amorphous B2O3–La2O3–SiO2 (47.5 mol% B2O3, 22 mol% La2O3, 30.5 mol% SiO2) by r2SCAN (remark: a learned potential made the glass) → static dielectric constant 9.089
amorphous TiO2–WO3–Nb2O5–ZnO (45.3 mol% TiO2, 26.5 mol% WO3, 10.5 mol% Nb2O5, 17.7 mol% ZnO) by r2SCAN (remark: a learned potential made the glass) → static dielectric constant 20.856
amorphous Si47B28Al25 oxynitride with 47% N by r2SCAN (remark: a learned potential made the glass) → static dielectric constant 6.419
amorphous TiO2–HfO2–ZrO2–Al2O3 (60.8 mol% TiO2, 25.8 mol% HfO2, 10.3 mol% ZrO2, 3.1 mol% Al2O3) by r2SCAN (remark: a learned potential made the glass) → static dielectric constant 26.7
amorphous Al2O3–SiO2–HfO2 (57.5 mol% Al2O3, 26.8 mol% SiO2, 15.7 mol% HfO2) by r2SCAN (remark: a learned potential made the glass) → static dielectric constant 8.45
amorphous SnO2–In2O3–Ga2O3–ZnO (76.5 mol% SnO2, 12.4 mol% In2O3, 5.3 mol% Ga2O3, 5.9 mol% ZnO) by r2SCAN (remark: a learned potential made the glass) → static dielectric constant 14.293
amorphous Al0.58B0.25La0.17O0.78N0.48 by r2SCAN (remark: a learned potential made the glass) → static dielectric constant 11.388
amorphous B37N25Si22H16 at 2.419 g/cm³ by r2SCAN (remark: a learned potential made the glass) → static dielectric constant 10.526
amorphous Sb15Te10Se75 (at.%) by r2SCAN+rVV10 (remark: a learned potential made the glass) → static dielectric constant 24.1
amorphous In18Ge23Te7Se52 (at.%) by r2SCAN (remark: a learned potential made the glass) → static dielectric constant 17.172
amorphous Ge15As5Sb7Se73 (at.%) by r2SCAN (remark: a learned potential made the glass) → static dielectric constant 11.069
amorphous In2O3–Ga2O3–Al2O3 (65 mol% In2O3, 20 mol% Ga2O3, 15 mol% Al2O3) by r2SCAN (remark: a learned potential made the glass) → static dielectric constant 14.820
amorphous Hf88Si12 oxide by r2SCAN (remark: a learned potential made the glass) → static dielectric constant 16.154
amorphous HfO2–Ta2O5–Al2O3–ZrO2 (47.1 mol% HfO2, 19 mol% Ta2O5, 11.8 mol% Al2O3, 22.2 mol% ZrO2) by r2SCAN (remark: a learned potential made the glass) → static dielectric constant 19.793
amorphous Ge39As24Se37 by r2SCAN (remark: a learned potential made the glass) → static dielectric constant 19.778
amorphous Hf94Si6 oxynitride with 14% N by r2SCAN (remark: a learned potential made the glass) → static dielectric constant 19.3